Computed values

| Formula | Space group | System | Theory | Remark | Formation energy for EF in the middle of the band gap [eV] |
|---|---|---|---|---|---|
| Ag2Zr(SeO3)2F2 | Cmce | Tm on Ag's site, site 8d at 0.22 0 0, in equilibrium with the phases into which the crystal would decompose | r²SCAN with HSE06 band edges | further charges may be stable | 3.12 |
| LaCuTeS | P21/c | S vacancy, in the growth that favours it most | r²SCAN with HSE06 band edges | further charges may be stable | 2.47 |
| ordered MgGe0.5Si0.5N2 | Pmn21 | C substitutional on N, Wyckoff position 4b at (0.24, 0.81, 0.09), most favourable chemical potential limit for the defect | r²SCAN with HSE06 band edges | further charges may be stable | 2.66 |
| high-temperature GeSe2 | - | Ge-on-Se antisite, Wyckoff site 4e at 0.17, 0.02, 0.19, growth conditions giving the lowest defect formation energy | r²SCAN+rVV10 with HSE06 band edges | - | 1.37 |
| CuZn3InS5 | P1 | Cu-on-Zn antisite, Wyck. 1a, frac. coords. 0.99 0.4 0.79, most defect-favoring growth limit | r²SCAN with HSE06 band edges | further charges may be stable | -0.05 |
| maricite-type AgMgVO4 | - | N substitutional on O, Wyckoff position 8d at (0.11, 0.55, 0.68), chemical potentials set by the host's decomposition phases | r²SCAN with HSE06 band edges | - | 4.32 |
| PdSe2O5 | C2/c | Pd monovacancy, atomic chemical potentials pinned by the products of host decomposition | r²SCAN+rVV10 with HSE06 band edges | - | 2.15 |
| LiBaAs | P-6m2 | Ba self-interstitial, optimal growth conditions for forming the defect | r²SCAN+rVV10 with HSE06 band edges | further charges may be stable | 2.34 |